First-principles data

According to r2SCAN meta-GGA, CoPt5 (Cmmm) has a net magnetization of 0.60 μB per atom.
According to r²SCAN+rVV10, Ti3AlB4 (Pmmm) has a shear modulus G of 188 GPa and an elastic modulus (E) of 432 GPa.
At the r2SCAN meta-GGA level, YGa3N4 (Cm) shows an average volume per atom of 13.0 Å³ per atom.
At the r2SCAN meta-GGA level, Ta2CrFe (Cmcm) shows a net magnetization of 0.30 μB per atom.
At the r²SCAN+rVV10 shifted to the HSE06 gap level, RbTlCuBr4 (P-1) shows a long-wavelength index of refraction of 2.19, a high-frequency dielectric constant ε∞ of 4.77, an optical constant n at 589 nm of 2.52, a long-wavelength Δn of 0.360, a birefringence value (Δn) at λ = 589 nm of 1.658 and a lowest photon energy with direct absorption coefficient α_dir ≥ 1 μm⁻¹ of 1.67 eV.
At the r²SCAN+U level, a (001) slab of SrCrF4 (I4/mcm) (outermost layer half a plane of Cr, subsurface 2 F) shows an out-of-plane displacement of outer chromium atoms (positive away from the slab centre) of -0.92 Å.
According to r²SCAN+U, Fe2WO5 (Cc) has an average volume per atom of 11.5 Å³ per atom.
According to PET-OMAD-S (machine-learned potential), MgHfIrZn (F-43m) has a wavenumber of the lowest-lying optical phonon at the Brillouin zone centre (negative if imaginary) of 105.3 cm-1.
At the r²SCAN+rVV10 level, AcMg3P3 (R-3) shows a principal EFG component Vzz at the P site of 1.48 ×10²¹ V/m² and an asymmetry parameter of the electric field gradient at P of 1.
According to r2SCAN meta-GGA, Ca2IrPdP2 (Pmc21) has a plasma energy ħω_p of 2.70 eV, a vF,rms of 2.95 ×10⁵ m/s, a figure of merit ρ0λ of 22.2 ×10⁻¹⁶ Ω m², an ωp,min of 1.99 eV, an ωp,max of 3.47 eV and a resistivity scaling figure of merit ρλ for the best axis of 15.4 ×10⁻¹⁶ Ω m².
At the r2SCAN meta-GGA level, Pb2MnTeO6 (Fm-3m) shows a Néel temperature of 54 K, a magnetic transition temperature (MFA) of 119 K, a θCW of -290 K, a bandwidth of the spin-wave dispersion of 23 meV, a highest magnon speed of 14 km s⁻¹ and a lowest spin-wave speed c_min of 4.2 km s⁻¹.
At the Meep, on r²SCAN+rVV10 with the gap of HSE06 level, TaIrSi (F-43m) shows a wire-grid polarizer extinction ratio at 365 nm of 46.7 dB and a pass-axis transmittance of the wire grid at 365 nm of 45 %.